Simulation summary

We ran PBE on CaPd2As2 (I4/mmm) and found that its conventional cell volume (Z = 2) is 194.8 Å³ and its volume per atom is 19.48 Å³.